Calculated properties

r2SCAN+rVV10 run on rhombohedral Li2YInBr6 in R3, #146 finished: me* in the ab plane = 4.9 m_0, me* along c = 6.1 m_0
r2SCAN+U run on rhombohedral RbBe2UCl8 in R-3, #148 finished: me* in the ab plane = 44 m_0
r2SCAN meta-GGA run on tetragonal Rb2MgH2F2 in I4/mmm, #139 finished: me* in the ab plane = 0.53 m_0, me* along c = 0.46 m_0
r2SCAN meta-GGA run on monoclinic Rb2KRuF6 in C2/m, #12 finished: conduction-band effective mass along b = 9.9 m_0, me* along c = 19 m_0
r2SCAN+rVV10 run on monoclinic Tl4PuCl7 in C2/m, #12 finished: conduction-band effective mass along b = 6.1 m_0
r2SCAN meta-GGA run on trigonal Rb3ScNb2O8 in P-3m1, #164 finished: me* in the ab plane = 0.93 m_0, me* along c = 3.2 m_0
r2SCAN+rVV10 run on orthorhombic Ag2SnTe2Se in Cmc2_1, #36 finished: me* along c = 0.051 m_0, conduction-band effective mass along b = 0.076 m_0, electron effective mass along [100] = 0.11 m_0
r2SCAN+rVV10 run on monoclinic Sr5SnS6 in C2/m, #12 finished: me* along [101] = 0.44 m_0, conduction-band effective mass along b = 0.44 m_0, me* along [10−1] = 0.45 m_0
r2SCAN meta-GGA run on tetragonal PrSF in P4/nmm, #129 finished: me* in the ab plane = 0.31 m_0, me* along c = 0.93 m_0
r2SCAN meta-GGA run on Al2GeSe4 in Cccm finished: conduction-band effective mass along b = 0.24 m_0, electron effective mass along [100] = 0.80 m_0, me* along c = 1.7 m_0
r2SCAN+U run on tetragonal CuNiRhF6 in P4_2nm, #102 finished: me* in the ab plane = 3.7 m_0, me* along c = 15 m_0
r2SCAN meta-GGA run on CsAm(SO4)2 in P-3 finished: me* in the ab plane = 46 m_0